According to r2SCAN+rVV10, P41212 SiO2(100) on I-42d CuInS2(101) has a minimum distance across the interface d_min of 2.09 Å.
At the r2SCAN+rVV10 level, ZrGe2(010) on a BiOBr(001) substrate shows a minimum distance across the interface d_min of 2.79 Å.
At the r2SCAN+rVV10 level, Bi(0001) on a KSmS2(10-11) substrate shows a minimum distance across the interface d_min of 3.16 Å and an interfacial dipole energy of 0.900 eV.
At the r2SCAN+rVV10 level, Ta2N(10-10) on a NaN3(01-12) substrate shows a minimum distance across the interface d_min of 1.95 Å and an interfacial dipole energy of 1.13 eV.